Simulation summary

Task: estimate the DFT-r2SCAN result for GeSi3O8 [P3].
Answer: cell volume (12 atoms) 193.8 Å³

Task: estimate the DFT-HSE06 result for Ba2SrPbTe4 [P2/m].
Answer: cell volume V 318.2 Å³ and number of atoms in the cell 8

Q: What does DFT-r2SCAN give for BaCaSi [Pnma]?
A: The unit cell volume (12 atoms) is 396.8 Å³.

Q: What does DFT-PBEsol give for Zr3HfCu2 [P4/mmm]?
A: The unit cell volume is 110.7 Å³ and the number of formula units Z is 1.

Q: What does r²SCAN+rVV10 give for CuNOF4 [P-1]?
A: The cell volume is 171.1 Å³ and the number of formula units Z is 2.

Task: estimate the MACE-MPA-0 (machine-learned potential) result for MnCo3Pd [Imm2].
Answer: volume of the unit cell (10 atoms) 123.2 Å³

Q: What does DFT-PBEsol give for NbPt2 [Immm]?
A: The cell volume V (Z = 2) is 93.23 Å³.

Q: What does SCAN+rVV10 give for In2S3 [I4_1md]?
A: The conventional cell volume (Z = 4) is 593.8 Å³ and the volume per atom is 29.69 Å³.

Q: What does DFT-r2SCAN give for CaSm2SnC [P4/mmm]?
A: The unit cell volume (5 atoms) is 125.4 Å³ and the volume per atom is 25.08 Å³.

Q: What does DFT-PBE give for Li4CSe6O [P31m]?
A: The cell volume V is 224.1 Å³ and the number of formula units Z is 1.

Task: estimate the DFT-PBE result for L10 NiFe.
Answer: volume of the conventional unit cell 22.57 Å³ and number of formula units Z 1

Q: What does DFT-PBE give for TiVSi4 [F222]?
A: The unit cell volume (Z = 4) is 324.5 Å³.